{"compound": "B-type AlP3O9", "space_group": "P21/c", "system": "neutral Al vacancy, Al-rich", "method": "DFT (r2SCAN)", "unrelaxed defect formation energy [eV]": 17.00, "net magnetic moment change Δμ [μB]": 3}